{"formula": "Sr7Al13", "sg": "P-3m1", "xc": "r2SCAN meta-GGA", "L* (CIELAB colour)": 80, "a* value": -3, "CIELAB yellow-blue coordinate b*": -2, "C*_ab": 3}
{"formula": "VWCr2", "sg": "P4/mmm", "xc": "r2SCAN meta-GGA", "L* (CIELAB colour)": 81, "a* value": -1, "CIELAB yellow-blue coordinate b*": 1, "C*_ab": 2}
{"formula": "Ca2Au2Bi", "sg": "Cmmm", "xc": "r2SCAN+rVV10", "L* (CIELAB colour)": 73, "a* value": 9, "CIELAB yellow-blue coordinate b*": -1, "C*_ab": 9}
{"formula": "AgZn5Ga2", "sg": "I4/mmm", "xc": "r2SCAN meta-GGA", "L* (CIELAB colour)": 94, "a* value": 1, "CIELAB yellow-blue coordinate b*": 0.00, "C*_ab": 1}
{"formula": "Ca4RhSn8", "sg": "Pmm2", "xc": "r2SCAN meta-GGA", "L* (CIELAB colour)": 83, "a* value": 0.00, "CIELAB yellow-blue coordinate b*": 9, "C*_ab": 9}
{"formula": "Sc3Pd12In", "sg": "P4/mmm", "xc": "r2SCAN meta-GGA", "L* (CIELAB colour)": 81, "a* value": -3, "CIELAB yellow-blue coordinate b*": -7, "C*_ab": 7}
{"formula": "NiAu6Zn", "sg": "P4/mmm", "xc": "r2SCAN meta-GGA", "L* (CIELAB colour)": 84, "a* value": 3, "CIELAB yellow-blue coordinate b*": 10, "C*_ab": 10}
{"formula": "NiPt2O6", "sg": "P-31m", "xc": "r2SCAN+U", "L* (CIELAB colour)": 54, "a* value": -3, "CIELAB yellow-blue coordinate b*": -9, "C*_ab": 9}
{"formula": "BaMgAgGa2", "sg": "Imm2", "xc": "r2SCAN meta-GGA", "L* (CIELAB colour)": 82, "a* value": -5, "CIELAB yellow-blue coordinate b*": 4, "C*_ab": 7}
{"formula": "MgSn", "sg": "R-3m", "xc": "r2SCAN meta-GGA", "L* (CIELAB colour)": 84, "a* value": 6, "CIELAB yellow-blue coordinate b*": -7, "C*_ab": 9}
{"formula": "Mg4Rh2SnSi", "sg": "P-6m2", "xc": "r2SCAN meta-GGA", "L* (CIELAB colour)": 78, "a* value": 0.00, "CIELAB yellow-blue coordinate b*": 9, "C*_ab": 9}
{"formula": "MgPdPtGa", "sg": "F-43m", "xc": "r2SCAN meta-GGA", "L* (CIELAB colour)": 80, "a* value": 3, "CIELAB yellow-blue coordinate b*": 25, "C*_ab": 26}
{"formula": "La4SnPTe2", "sg": "P2/m", "xc": "r2SCAN+rVV10", "L* (CIELAB colour)": 63, "a* value": -3, "CIELAB yellow-blue coordinate b*": -3, "C*_ab": 4}
{"formula": "Sr3Ag2Ga9", "sg": "Immm", "xc": "r2SCAN meta-GGA", "L* (CIELAB colour)": 83, "a* value": -1, "CIELAB yellow-blue coordinate b*": -1, "C*_ab": 1}
{"formula": "WNi4Ru", "sg": "F-43m", "xc": "r2SCAN meta-GGA", "L* (CIELAB colour)": 85, "a* value": 1, "CIELAB yellow-blue coordinate b*": 2, "C*_ab": 2}
{"formula": "Zr5Ga3O", "sg": "P63/mcm", "xc": "r2SCAN meta-GGA", "L* (CIELAB colour)": 75, "a* value": 1, "CIELAB yellow-blue coordinate b*": 0.00, "C*_ab": 1}